| Compound | Symmetry | Functional | Remark | Result |
|---|---|---|---|---|
| orthorhombic WTbN3 | Iba2 | r²SCAN | - | unit-cell volume (160 atoms) 2162 Å³ |
| monoclinic Sn5S4Se6 | C2/m | rev-vdW-DF2 | - | cell volume V 749.4 Å³; number of formula units Z 2 |
| monoclinic Ti3Ca2O8 | C2/m | HSEsol | - | cell volume (26 atoms) 311.0 Å³ |
| pyrite-type MgTe2 | Pa-3 | r²SCAN | - | unit cell volume (12 atoms) 354.5 Å³ |
| trigonal Al2InBSb4 | P3m1 | r²SCAN | - | unit cell volume 224.2 Å³; number of atoms in the cell 8 |
| O-form phosphorus(V) oxide | - | r²SCAN | - | unit cell volume (56 atoms) 708.4 Å³ |
| tetragonal GaAuS2 | I-42d | r²SCAN | - | unit cell volume (16 atoms) 337.9 Å³ |
| trigonal ZnMg2P2 | P3m1 | LAK | - | volume of the conventional unit cell 92.45 Å³; number of atoms in the cell 5; volume per atom 18.49 Å³ |
| tetragonal CoPd2Zr | P4/mmm | LDA | - | conventional cell volume 56.91 Å³; number of formula units Z 1 |
| rhombohedral ZrCu | R-3m | EAM (force field) | doubtful: it relaxed to a cell whose proportions differ from the given one's by over 8% | volume of the conventional unit cell (hexagonal axes, 6 atoms) 103.2 Å³; volume per atom 17.20 Å³ |
| trigonal ZnHgO2 | P3m1 | GGA-PBEsol | - | volume of the conventional unit cell 57.02 Å³; number of atoms in the cell 4 |
| rhombohedral PbK4CTe | R3m | PET-OMat-S+D3(BJ) (machine-learned potential) | - | unit cell volume (hexagonal axes) 842.8 Å³; number of atoms in the cell 21; volume per atom 40.13 Å³ |